First-principles data

r2SCAN+rVV10 predicts that Na$_2$ThAs$_2$ [P$\bar{3}$m1] has a theoretical density of 5.45 g/cm^3, an energy above the convex hull of competing phases of -12 meV/atom and a crystal binding energy relative to isolated atoms of 3.98 eV atom⁻¹.
r2SCAN+rVV10 predicts that amorphous (Al$_2$O$_3$)$_{0.67}$(Sc$_2$O$_3$)$_{0.33}$ (remark: a learned potential made the glass) has a density (d) of 3.388 g/cm^3, an elastic modulus (E) of 148.518 GPa, an average cation coordination number of 4.992, a mean bond length ⟨d⟩ of 1.923 Å and a formation energy per atom of -3.415 eV atom⁻¹.
r2SCAN+rVV10 predicts that TaNbGe$_2$As$_6$ [C2/m] has a theoretical density of 7.10 g/cm^3, an energy above the convex hull of competing phases of 67 meV/atom, a crystal binding energy relative to isolated atoms of 4.48 eV atom⁻¹ and a N(E$_F$) of 0.07 per eV per atom.
r²SCAN predicts that Ca$_3$TeSe$_2$ [P$\bar{3}$m1] has a theoretical density of 3.99 g/cm^3, an energy above the convex hull of competing phases of 18 meV/atom and a crystal binding energy relative to isolated atoms of 4.44 eV atom⁻¹.
r2SCAN+rVV10 gives amorphous Si$_{0.51}$Al$_{0.49}$O$_{1.088}$N$_{0.444}$ (remark: a learned potential made the glass) a density (d) of 2.868 g/cm^3, an elastic modulus (E) of 143.996 GPa, an average cation coordination number of 4.190, a mean bond length ⟨d⟩ of 1.755 Å and a formation energy per atom of -2.457 eV atom⁻¹.
r²SCAN predicts that Na4Al3Si3O12(OCN) [Ccc2] has a theoretical density of 2.27 g/cm^3, an energy above the convex hull of competing phases of 10 meV/atom and a crystal binding energy relative to isolated atoms of 5.81 eV atom⁻¹.
r2SCAN+rVV10 predicts that amorphous Ge37Sb27S36 (remark: a learned potential made the glass) has a density (d) of 4.505 g/cm^3, an elastic modulus (E) of 34.591 GPa, an average coordination number of 3.067, a mean bond length ⟨d⟩ of 2.510 Å and a formation energy per atom of -0.066 eV atom⁻¹.
r²SCAN predicts that ScTaC [Pmmn] has a theoretical density of 8.53 g/cm^3, an energy above the convex hull of competing phases of 6 meV/atom, a crystal binding energy relative to isolated atoms of 7.14 eV atom⁻¹ and a N(E$_F$) of 0.30 per eV per atom.
r2SCAN+rVV10 gives amorphous Al35Si28B19Zr18 oxynitride with 45% N (remark: a learned potential made the glass) a density (d) of 3.425 g/cm^3, an elastic modulus (E) of 142.512 GPa, an average cation coordination number of 4.259, a mean bond length ⟨d⟩ of 1.831 Å and a formation energy per atom of -2.209 eV atom⁻¹.
r²SCAN gives Ta$_4$Co$_4$Si$_7$ [I4/mmm] a theoretical density of 10.05 g/cm^3, an energy above the convex hull of competing phases of -4 meV/atom, a crystal binding energy relative to isolated atoms of 6.11 eV atom⁻¹ and a N(E$_F$) of 0.43 per eV per atom.
r²SCAN predicts that Ag2MnSbS4 [Pmn21] has a theoretical density of 4.54 g/cm^3.
r²SCAN predicts that PNbO$_4$ [C2/c] has a theoretical density of 3.603 g/cm^3, a ⟨d$_{NN}$⟩ of 1.723 Å, a unit cell dimension a of 8.212 Å, a unit cell dimension b of 9.177 Å, a c of 5.024 Å and a conventional unit-cell parameter β of 113.8 deg.
r²SCAN predicts that In$_2$AlVO$_6$ [P$\bar{6}$m2] has a theoretical density of 5.92 g/cm^3, a crystal binding energy relative to isolated atoms of 5.37 eV atom⁻¹ and a N(E$_F$) of 0.155 per eV per atom.
r²SCAN predicts that Zr$_2$NbIr [Ama2] has a theoretical density of 10.35 g/cm^3, a ⟨d$_{NN}$⟩ of 2.708 Å, a unit cell dimension a of 5.368 Å, a unit cell dimension b of 7.459 Å, a c of 7.494 Å and a ⟨d⟩ from the Zr site to its 14 NNs of 3.090 Å.
r²SCAN gives Sr2MgGa4Ge3 [P-4m2] (remark: elastically unstable) a theoretical density of 5.16 g/cm^3.
r²SCAN predicts that Pd12Ag6Tl [R-3] has a theoretical density of 11.68 g/cm^3, an energy above the convex hull of competing phases of 7 meV/atom, a crystal binding energy relative to isolated atoms of 3.70 eV atom⁻¹ and a N(E$_F$) of 0.61 per eV per atom.
r²SCAN gives AgSnGe$_2$Se$_4$ [Fmm2] a theoretical density of 6.17 g/cm^3.
r²SCAN gives LaCoGe$_3$ [I4mm] a theoretical density of 7.39 g/cm^3, an energy above the convex hull of competing phases of -42 meV/atom and a N(E$_F$) of 0.36 per eV per atom.
r²SCAN predicts that Li$_3$ZnAl$_2$ [P2$_1$/m] has a theoretical density of 2.58 g/cm^3, an energy above the convex hull of competing phases of 26 meV/atom, a crystal binding energy relative to isolated atoms of 2.44 eV atom⁻¹ and a N(E$_F$) of 0.16 per eV per atom.
r²SCAN gives rosiaite (lead metaantimonate) a theoretical density of 6.85 g/cm^3, an energy above the convex hull of competing phases of -82 meV/atom and a crystal binding energy relative to isolated atoms of 4.32 eV atom⁻¹.
optB86b-vdW predicts that Nb$_2$PtTe$_6$ [C2/m] has a theoretical density of 7.88 g/cm^3, an energy above the convex hull of competing phases of 45 meV/atom and a N(E$_F$) of 0.21 per eV per atom.
r²SCAN gives Sr$_2$CoSe$_4$ [P2$_1$/c] a theoretical density of 5.17 g/cm^3, an energy above the convex hull of competing phases of 54 meV/atom, a crystal binding energy relative to isolated atoms of 4.08 eV atom⁻¹ and a N(E$_F$) of 0.13 per eV per atom.
r²SCAN predicts that Hf$_2$GeO$_2$ [Imma] (treated as non-magnetic) has a theoretical density of 9.64 g/cm^3, a crystal binding energy relative to isolated atoms of 6.96 eV atom⁻¹ and a N(E$_F$) of 0.172 per eV per atom.
r²SCAN predicts that pyrite-type magnesium ditelluride [Pa$\bar{3}$] has a theoretical density of 5.22 g/cm^3, an energy above the convex hull of competing phases of -6 meV/atom and a crystal binding energy relative to isolated atoms of 2.80 eV atom⁻¹.
r²SCAN predicts that Sc$_3$MgSb$_3$Te [P4/mmm] has a theoretical density of 5.26 g/cm^3, an energy above the convex hull of competing phases of 48 meV/atom, a crystal binding energy relative to isolated atoms of 4.01 eV atom⁻¹ and a N(E$_F$) of 0.10 per eV per atom.
r²SCAN gives Zr$_3$ZnGa$_3$ [C2/m] a theoretical density of 7.09 g/cm^3, an energy above the convex hull of competing phases of 12 meV/atom, a crystal binding energy relative to isolated atoms of 4.50 eV atom⁻¹ and a N(E$_F$) of 0.45 per eV per atom.
r2SCAN+rVV10 predicts that tetragonal yttrium pyrogermanate has a theoretical density of 5.06 g/cm^3, an energy above the convex hull of competing phases of 30 meV/atom and a crystal binding energy relative to isolated atoms of 6.24 eV atom⁻¹.
r²SCAN predicts that skutterudite nickel triphosphide has a theoretical density of 4.25 g/cm^3, an energy above the convex hull of competing phases of -6 meV/atom, a crystal binding energy relative to isolated atoms of 4.04 eV atom⁻¹ and a N(E$_F$) of 0.48 per eV per atom. Experiment gives it a density of 4.19 g/cm³ (CoAs3 type, 291 K).
r²SCAN gives KSc$_4$O$_6$ [P2$_1$/m] a theoretical density of 3.36 g/cm^3, an energy above the convex hull of competing phases of 141 meV/atom, a crystal binding energy relative to isolated atoms of 6.46 eV atom⁻¹ and a N(E$_F$) of 0.40 per eV per atom.
r2SCAN+rVV10 predicts that CoPtGa$_2$Te$_6$ [P$\bar{3}$m1] has a theoretical density of 7.28 g/cm^3, an energy above the convex hull of competing phases of 42 meV/atom, a crystal binding energy relative to isolated atoms of 3.54 eV atom⁻¹ and a N(E$_F$) of 0.24 per eV per atom.
r2SCAN+rVV10 predicts that Tb$_{32}$GaPo$_{31}$ [Pm$\bar{3}$m] has a theoretical density of 9.65 g/cm^3, an energy above the convex hull of competing phases of 56 meV/atom and a N(E$_F$) of 0.57 per eV per atom.
r²SCAN gives L21 Ni$_2$FeSi a theoretical density of 7.58 g/cm^3, an energy above the convex hull of competing phases of 91 meV/atom, a crystal binding energy relative to isolated atoms of 4.97 eV atom⁻¹ and a N(E$_F$) of 0.42 per eV per atom.